Simulation summary

Crystal	Space group	System	Functional	Remark	Result
FeRh3Al4	Im-3m	double counting: fixed, bands: r2scan, kelvin: 600	r2SCAN+DMFT at 600 K with a fixed double counting	-	magnetic ions' share of the states at the poorer edge of the gap by DMFT, taken as 0 if there is no gap or a wide band sets it 0.00 %
K3S2Te	P-62m, No. 189	-	r2SCAN+rVV10	-	formation energy -1.0 eV per atom
GaPt2Ti	Pmmn, No. 59	-	r2SCAN	-	shear modulus 34.5 GPa; Young's modulus 98.2 GPa; Poisson ratio 0.42; density 14 g/cm³; hydrostatic bulk modulus 207 GPa; universal anisotropy index 17
PbS	Pnma, No. 62	-	r2SCAN + SOC	The undoped crystal's own electrons and holes change the coefficient by 10 μV/K or more up to 10¹⁸ per cm³ at 900 K, and the second set's often at heavier doping and lower temperature too. Those values hang on the gap, and on giving electrons and holes the same relaxation time. r2SCAN usually makes a gap too narrow. HSE06 gives these bands a gap of 1.31 eV	undoped Seebeck coefficient (600 K) -66 μV/K; undoped Seebeck coefficient (900 K) -118 μV/K
C12H13CuN3O6	P-1	-	r2SCAN+rVV10	-	electron density of states mass 21 m_e; effective density of conduction states at 300 K 2.5e+21 per cm³; distance to the next conduction band of its spin 0.11 eV; hole mass 12 m_e; hole density of states mass 7.1 m_e; effective density of valence states at 300 K 4.8e+20 per cm³
Ba3O6Te	R-3, No. 148	-	r2SCAN	-	rms displacement at 298 K (Ba, c) 0.101 Å; rms displacement at 298 K (Ba, perpendicular to c) 0.095 Å; rms displacement at 298 K (Te, c) 0.079 Å; rms displacement at 298 K (Te, perpendicular to c) 0.078 Å; rms displacement at 298 K (O, c) 0.114 Å; rms displacement at 298 K (O, perpendicular to c) 0.109 Å
Li2MgSe4Si	Pmn21, No. 31	-	r2SCAN	-	volume 24 Å³ per atom
Ba2Be2O6Pu	R-3m, No. 166	-	r2SCAN	-	magnetisation 0.29 T
Nb3O6Sc	P6322, No. 182	temperature: 300	r2SCAN	-	lattice thermal conductivity in its best direction at 300 K by the Boltzmann equation in r2SCAN 33.37 W/(m K); mean lattice thermal conductivity with one isotope of each element at 300 K by the Boltzmann equation in r2SCAN 26.15 W/(m K); share of the heat-carrying phonons' scattering that is by four-phonon collisions at 300 K by the Boltzmann equation in r2SCAN 2.2 %; free path beyond which half of the heat is carried at 300 K by the Boltzmann equation in r2SCAN 67.4 nm; lattice thermal conductivity along a at 300 K by the Boltzmann equation in r2SCAN 33.37 W/(m K); lattice thermal conductivity along b at 300 K by the Boltzmann equation in r2SCAN 33.37 W/(m K)
Ni(OH)2	P-3m1	(01-13) surface, ending in 0.5 H (out of NiH2) over half a plane of O, Ni0.5H0.5 (out of NiH2), half a plane of O, half a plane of O, Ni0.5H1.5 (out of NiH2), half a plane of O, O, NiH1.5 (out of NiH2) and O	r2SCAN+U+rVV10	-	moment within spheres of topmost atoms (Ni) 1.68 μB
Na3Sc3SnSe8	R-3m	-	r2SCAN+rVV10	-	mean Bader charge (Na) 0.86 e; mean Bader charge (Sc) 1.82 e; mean Bader charge (Sn) 1.39 e; mean Bader charge (Se) -1.18 e
AlCaMgPt2	I-4m2, No. 119	-	r2SCAN+SOC	doubtful: it includes the strain energy of another functional's geometry	formation energy -1.0 eV per atom
C8H11FeO5	P21/m, No. 11	-	r2SCAN+rVV10	-	electrons per atom (filled shells, O 2p) 4.8; band centre from the valence band top (filled shells, O 2p) -3.88 eV
AlMoNbTi	P4mm, No. 99	+1.8% shear strain between [001] and [110]	SevenNet-0 (machine-learned potential)	-	lowest optical phonon at the zone centre (negative if imaginary) 119.2 cm⁻¹
IrPtZnZr	I-4m2, No. 119	-	r2SCAN	-	permittivity at 633 nm (ε1) 14; permittivity at 633 nm (ε2) 21
Al8Cu4Tm	I4/mmm, No. 139	-	r2SCAN	-	resistivity times mean free path along worst axis 17.9 ×10⁻¹⁶ Ω m²
Na3Pa2Te6Zr	C2/m, No. 12	-	HSE06	-	theoretical least direct gap 0.37 eV
SrSc2Si3O10	P21/m	-	r2SCAN	-	rms displacement at 298 K (Si, a) 0.062 Å; rms displacement at 298 K (Si, b) 0.067 Å; rms displacement at 298 K (Si, c) 0.062 Å; rms displacement at 298 K (O, a) 0.081 Å; rms displacement at 298 K (O, b) 0.087 Å; rms displacement at 298 K (O, c) 0.084 Å
wolframite-type MgO4W	P2/c, No. 13	-	r2SCAN	-	mean on site force constant (Mg) 143 N/m; mean on site force constant (W) 776 N/m; mean on site force constant (O) 273 N/m
Rh6TaZr5	C2/m, No. 12	-	r2SCAN	-	resistivity times mean free path along worst axis 41.5 ×10⁻¹⁶ Ω m²
Al4CoCs2Si2	I4/mmm, No. 139	-	r2SCAN+rVV10	-	density 3.89 g/cm³; energy above competing phases 109 meV/atom; cohesive energy 3.60 eV/atom; states at Fermi level 0.12 per eV per atom
Pt2Se3Tl	P-3m1, No. 164	P on the Se site (PSe)	r2SCAN with HSE06 band edges	-	unpaired electrons (charge +1) 0.00; unpaired electrons (charge 0) 1; unpaired electrons (charge -1) 0.00
Co7Y2	R-3m, No. 166	-	r2SCAN	-	nearest neighbours (Co–Co) 2.36 Å; nearest neighbours (Y–Co) 2.90 Å
O4SnZr	P2/c, No. 13	-	HSE06+D3	-	formation energy -2.7 eV per atom